r2SCAN run on Ge2Sn2STe3 (No. 99) finished: unit cell volume = 226.6 Å³, number of atoms in the cell = 8
r2SCAN run on ThGeO4 (thorium orthogermanate) (No. 125) finished: unit cell volume = 151.6 Å³, number of formula units Z = 2
r2SCAN run on Cu3Ag (P4/nmm) finished: unit cell volume = 103.4 Å³, number of atoms in the cell = 8
r2SCAN run on Ca2AuAl7 (No. 115) finished: unit cell volume = 204.9 Å³, number of formula units Z = 1, volume per atom = 20.49 Å³
r2SCAN run on PbTiO3 (Amm2) finished: unit cell volume (Z = 2) = 125.7 Å³
r2SCAN run on LiTlCl2 (No. 63) finished: unit cell volume (16 atoms) = 411.3 Å³
PBEsol run on NiCuTe (F-43m) finished: unit cell volume = 193.6 Å³, number of atoms in the cell = 12, volume per atom = 16.14 Å³
PBEsol run on ScAlN2 (No. 12) finished: unit cell volume (16 atoms) = 157.1 Å³, volume per atom = 9.822 Å³
optB86b-vdW run on PtSc4Te5 (No. 12) finished: unit cell volume = 553.0 Å³, number of atoms in the cell = 20, volume per atom = 27.65 Å³
r2SCAN run on MnPd2 (No. 62) finished: unit cell volume (12 atoms) = 178.2 Å³, volume per atom = 14.85 Å³
PBEsol run on InGa3Al2As2Sb4 (C2) finished: unit cell volume = 529.6 Å³, number of atoms in the cell = 24
r2SCAN run on Zr4CoPd (No. 97) finished: unit cell volume = 232.0 Å³, number of formula units Z = 2
r2SCAN run on GdNi5 (No. 216) finished: unit cell volume = 316.8 Å³, number of atoms in the cell = 24, volume per atom = 13.20 Å³
PBEsol run on BaInAlTe4 (No. 125) finished: unit cell volume = 503.9 Å³, number of atoms in the cell = 14
r²SCAN+U run on KFe3OF8 (P4/mmm) finished: unit cell volume (13 atoms) = 178.6 Å³
PBEsol run on CsNaBr2 (No. 129) finished: unit cell volume (8 atoms) = 300.4 Å³
r2SCAN run on anatase-type tantalum oxide nitride finished: unit cell volume = 157.0 Å³, number of atoms in the cell = 12
revTPSS run on TaCo2 (Fd-3m) finished: unit cell volume = 293.5 Å³, number of atoms in the cell = 24
r²SCAN+rVV10 run on C19H14N2 (P-1) finished: unit cell volume (Z = 2) = 665.0 Å³, volume per atom = 9.500 Å³
Stillinger-Weber (force field) run on Cd3HgZnSe5 (No. 9) finished: unit cell volume (40 atoms) = 1069 Å³
rSCAN run on VPtSi (No. 216) finished: unit cell volume = 194.3 Å³, number of atoms in the cell = 12
r2SCAN run on Li2PtSb (F-43m) finished: unit cell volume = 251.2 Å³, number of atoms in the cell = 16, volume per atom = 15.70 Å³
PBEsol run on Pt2NiAgCo8 (No. 10) finished: unit cell volume (12 atoms) = 142.1 Å³, volume per atom = 11.84 Å³
LDA run on SbO (Pm-3m) finished: unit cell volume = 96.28 Å³, number of atoms in the cell = 6
PBEsol run on Si3CSn2 (No. 119) finished: unit cell volume = 240.9 Å³, number of formula units Z = 2
HSE06 run on Nb3Ru6Ti2Al (No. 71) finished: unit cell volume (Z = 2) = 353.0 Å³
Stillinger-Weber (force field) run on Hg2SSe (No. 156) finished: unit cell volume = 318.8 Å³, number of atoms in the cell = 12
r2SCAN run on Ce2CoGa9Ge2 (P4/nmm) finished: unit cell volume (28 atoms) = 525.0 Å³
PBEsol run on half-Heusler HfPtGe (F-43m) finished: unit cell volume (Z = 4) = 227.6 Å³, volume per atom = 18.97 Å³
PBE0 run on CuMn2Sn2O6(OH)4 (P21/c) finished: unit cell volume (Z = 2) = 348.8 Å³
r2SCAN run on BiNiSe (P213) finished: unit cell volume = 240.6 Å³, number of atoms in the cell = 12
r²SCAN-L run on delta-NbNi3 finished: unit cell volume = 98.00 Å³, number of atoms in the cell = 8